ordered W0.5Mo0.5N [P-6m2, hexagonal] (keeping the TiMoN2 lattice) was studied in DFT (r2SCAN), where its ρλ perpendicular to the c-axis equals 6.245 10⁻¹⁶ Ω m² and its product of resistivity and electron mean free path along the c direction equals 4.643 10⁻¹⁶ Ω m². Within DFT (PBEsol), AuCu2In [P3m1] is found to have a ρλ perpendicular to the c-axis of 11.84 10⁻¹⁶ Ω m², a product of resistivity and electron mean free path along the c direction of 11.50 10⁻¹⁶ Ω m², a Voigt-Reuss-Hill Poisson ratio ν_VRH of 0.402, a longitudinal acoustic velocity (polycrystalline average) of 3.623 km/s, a transverse sound velocity v_t of the polycrystalline aggregate of 1.464 km/s and a Debye temperature Θ_D from the average sound velocity of 197.1 K. Within DFT (r2SCAN), TaTiC [R3m, rhombohedral] is found to have a ρλ perpendicular to the c-axis of 11.77 10⁻¹⁶ Ω m² and a product of resistivity and electron mean free path along the c direction of 7.704 10⁻¹⁶ Ω m². Within DFT (PBEsol), 4H hexagonal Ag (at 5 gigapascals) is found to have a ρλ perpendicular to the c-axis of 8.268 10⁻¹⁶ Ω m² and a product of resistivity and electron mean free path along the c direction of 8.562 10⁻¹⁶ Ω m². Ga3Ta [I4/mmm, tetragonal] (under biaxial strain of +2.4% in the (001) plane) was studied in DFT (PBEsol), where its ρλ perpendicular to the c-axis equals 32.88 10⁻¹⁶ Ω m², its product of resistivity and electron mean free path along the c direction equals 32.37 10⁻¹⁶ Ω m², its E_strained − E_unstrained equals 16.93 meV atom⁻¹ and its mean in-plane stress σ_∥ (positive = tensile) equals 6.803 GPa. Within DFT (r2SCAN), kotulskite (PdTe) is found to have a ρλ perpendicular to the c-axis of 13.53 10⁻¹⁶ Ω m² and a product of resistivity and electron mean free path along the c direction of 7.156 10⁻¹⁶ Ω m². Within DFT (PBEsol), rock-salt TaC (under biaxial strain of -0.5% in the (001) plane) is found to have a ρλ perpendicular to the c-axis of 6.806 10⁻¹⁶ Ω m², a product of resistivity and electron mean free path along the c direction of 6.927 10⁻¹⁶ Ω m², an E_strained − E_unstrained of 1.573 meV atom⁻¹ and a mean in-plane stress σ_∥ (positive = tensile) of -4.659 GPa. LaCd2Ge2 [P-3m1] was studied in DFT (r2SCAN), where its ρλ perpendicular to the c-axis equals 16.50 10⁻¹⁶ Ω m², its product of resistivity and electron mean free path along the c direction equals 15.41 10⁻¹⁶ Ω m², its Voigt-Reuss-Hill Poisson ratio ν_VRH equals 0.328, its longitudinal acoustic velocity (polycrystalline average) equals 3.771 km/s, its transverse sound velocity v_t of the polycrystalline aggregate equals 1.909 km/s and its Debye temperature Θ_D from the average sound velocity equals 217.8 K. HfTi2CN2 [I4/mmm, tetragonal] was studied in DFT (PBEsol), where its ρλ perpendicular to the c-axis equals 8.621 10⁻¹⁶ Ω m², its product of resistivity and electron mean free path along the c direction equals 7.944 10⁻¹⁶ Ω m², its Voigt-Reuss-Hill Poisson ratio ν_VRH equals 0.209, its longitudinal acoustic velocity (polycrystalline average) equals 7.986 km/s, its transverse sound velocity v_t of the polycrystalline aggregate equals 4.841 km/s and its Debye temperature Θ_D from the average sound velocity equals 730.9 K. PtNb [P6_3/mmc, hexagonal] (keeping the NbCu lattice) was studied in DFT (r2SCAN), where its ρλ perpendicular to the c-axis equals 8.998 10⁻¹⁶ Ω m² and its product of resistivity and electron mean free path along the c direction equals 7.686 10⁻¹⁶ Ω m². Within DFT (PBEsol), In [I4/mmm, tetragonal] is found to have a ρλ perpendicular to the c-axis of 6.638 10⁻¹⁶ Ω m² and a product of resistivity and electron mean free path along the c direction of 7.546 10⁻¹⁶ Ω m². W (under biaxial strain of +1% in the (111) plane) was studied in DFT (r2SCAN), where its ρλ perpendicular to the c-axis equals 9.122 10⁻¹⁶ Ω m², its product of resistivity and electron mean free path along the c direction equals 8.989 10⁻¹⁶ Ω m², its E_strained − E_unstrained equals 5.140 meV atom⁻¹ and its mean in-plane stress σ_∥ (positive = tensile) equals 5.166 GPa. TiNbCN [P3m1, trigonal] (keeping the NbMoCN lattice) was studied in DFT (PBEsol), where its ρλ perpendicular to the c-axis equals 7.932 10⁻¹⁶ Ω m² and its product of resistivity and electron mean free path along the c direction equals 16.35 10⁻¹⁶ Ω m². Nb2W3 [R-3m, rhombohedral] was studied in DFT (PBEsol), where its ρλ perpendicular to the c-axis equals 8.403 10⁻¹⁶ Ω m², its product of resistivity and electron mean free path along the c direction equals 8.031 10⁻¹⁶ Ω m², its Voigt-Reuss-Hill Poisson ratio ν_VRH equals 0.325, its longitudinal acoustic velocity (polycrystalline average) equals 5.166 km/s, its transverse sound velocity v_t of the polycrystalline aggregate equals 2.630 km/s and its Debye temperature Θ_D from the average sound velocity equals 345.9 K. AlNiIrTi [P4mm, tetragonal] was studied in DFT (r2SCAN), where its ρλ perpendicular to the c-axis equals 9.786 10⁻¹⁶ Ω m² and its product of resistivity and electron mean free path along the c direction equals 8.623 10⁻¹⁶ Ω m². gamma AlTi (at 20 gigapascals) was studied in vdW-DF-cx, where its ρλ perpendicular to the c-axis equals 7.165 10⁻¹⁶ Ω m² and its product of resistivity and electron mean free path along the c direction equals 9.261 10⁻¹⁶ Ω m². RuRh [P-3m1] was studied in DFT (PBE), where its ρλ perpendicular to the c-axis equals 4.431 10⁻¹⁶ Ω m² and its product of resistivity and electron mean free path along the c direction equals 6.333 10⁻¹⁶ Ω m². rock-salt ZrN [Fm-3m] (-3% biaxial strain in the (001) plane) was studied in DFT (r2SCAN), where its ρλ perpendicular to the c-axis equals 6.264 10⁻¹⁶ Ω m², its product of resistivity and electron mean free path along the c direction equals 6.879 10⁻¹⁶ Ω m², its E_strained − E_unstrained equals 47.21 meV atom⁻¹ and its mean in-plane stress σ_∥ (positive = tensile) equals -22.64 GPa. Within DFT (r2SCAN), VTaC2 [P3m1, trigonal] (keeping the TaSiC2 lattice) is found to have a ρλ perpendicular to the c-axis of 13.21 10⁻¹⁶ Ω m² and a product of resistivity and electron mean free path along the c direction of 5.120 10⁻¹⁶ Ω m². Within rVV10, Cu ((001) plane strained biaxially by -2.4%, remaining dimensions unchanged) is found to have a ρλ perpendicular to the c-axis of 6.653 10⁻¹⁶ Ω m², a product of resistivity and electron mean free path along the c direction of 6.562 10⁻¹⁶ Ω m², an E_strained − E_unstrained of 14.00 meV atom⁻¹ and a mean in-plane stress σ_∥ (positive = tensile) of -7.861 GPa. Within DFT (PBEsol), Pt (under biaxial strain of -1.5% in the (001) plane) is found to have a ρλ perpendicular to the c-axis of 3.420 10⁻¹⁶ Ω m², a product of resistivity and electron mean free path along the c direction of 3.531 10⁻¹⁶ Ω m², an E_strained − E_unstrained of 4.759 meV atom⁻¹ and a mean in-plane stress σ_∥ (positive = tensile) of -4.146 GPa. NbRuRhGa [P4mm] was studied in DFT (r2SCAN), where its ρλ perpendicular to the c-axis equals 10.35 10⁻¹⁶ Ω m² and its product of resistivity and electron mean free path along the c direction equals 12.80 10⁻¹⁶ Ω m². Within DFT (r2SCAN), CuRh [P3m1, trigonal] (keeping the AlCu lattice) is found to have a ρλ perpendicular to the c-axis of 6.403 10⁻¹⁶ Ω m² and a product of resistivity and electron mean free path along the c direction of 9.464 10⁻¹⁶ Ω m². B2 CoAl [Pm-3m] (+1.6% biaxial strain in the (001) plane) was studied in DFT (PBE), where its ρλ perpendicular to the c-axis equals 15.68 10⁻¹⁶ Ω m², its product of resistivity and electron mean free path along the c direction equals 19.91 10⁻¹⁶ Ω m², its E_strained − E_unstrained equals 5.714 meV atom⁻¹ and its mean in-plane stress σ_∥ (positive = tensile) equals 4.863 GPa. AlTa [P4/mmm, tetragonal] was studied in DFT (PBEsol), where its ρλ perpendicular to the c-axis equals 15.63 10⁻¹⁶ Ω m² and its product of resistivity and electron mean free path along the c direction equals 9.011 10⁻¹⁶ Ω m². Within DFT (PBEsol), B11 ZrAg [P4/nmm] is found to have a ρλ perpendicular to the c-axis of 11.74 10⁻¹⁶ Ω m² and a product of resistivity and electron mean free path along the c direction of 15.40 10⁻¹⁶ Ω m². Within DFT (r2SCAN), CV2 [P-3m1, trigonal] is found to have a ρλ perpendicular to the c-axis of 23.30 10⁻¹⁶ Ω m² and a product of resistivity and electron mean free path along the c direction of 20.09 10⁻¹⁶ Ω m². ZrHfGeSi [P4/mmm, tetragonal] was studied in DFT (PBEsol), where its ρλ perpendicular to the c-axis equals 35.58 10⁻¹⁶ Ω m², its product of resistivity and electron mean free path along the c direction equals 37.47 10⁻¹⁶ Ω m², its Voigt-Reuss-Hill Poisson ratio ν_VRH equals 0.324, its longitudinal acoustic velocity (polycrystalline average) equals 4.847 km/s, its transverse sound velocity v_t of the polycrystalline aggregate equals 2.471 km/s and its Debye temperature Θ_D from the average sound velocity equals 307.9 K. AlB2-type NbB2 [P6/mmm] was studied in DFT (PBEsol), where its ρλ perpendicular to the c-axis equals 6.055 10⁻¹⁶ Ω m² and its product of resistivity and electron mean free path along the c direction equals 6.025 10⁻¹⁶ Ω m². Within DFT (r2SCAN), D022-Ga3Ti is found to have a ρλ perpendicular to the c-axis of 13.97 10⁻¹⁶ Ω m² and a product of resistivity and electron mean free path along the c direction of 15.17 10⁻¹⁶ Ω m². Within DFT (PBEsol), TiMoAl2 [I4/mmm] is found to have a ρλ perpendicular to the c-axis of 12.28 10⁻¹⁶ Ω m² and a product of resistivity and electron mean free path along the c direction of 7.970 10⁻¹⁶ Ω m². Within DFT (PBEsol), Nb [Im-3m] (+1.5% biaxial strain in the (001) plane) is found to have a ρλ perpendicular to the c-axis of 3.948 10⁻¹⁶ Ω m², a product of resistivity and electron mean free path along the c direction of 3.759 10⁻¹⁶ Ω m² and a mean in-plane stress σ_∥ (positive = tensile) of 3.526 GPa.